{"compound": "Cu2MnGeS4", "space_group": "Pmn21", "system": "at 300 K", "method": "DFT (r2SCAN)", "Λ_median of heat-carrying phonons [nm]": 120, "median group speed of heat-conducting phonon modes [km s⁻¹]": 2.4, "median phonon scattering time for heat-carrying modes [ps]": 42}
{"compound": "Y₂UC₃", "space_group": "C2/m, monoclinic", "method": "hybrid DFT (HSE06)", "net magnetization [μB per atom]": 0.0}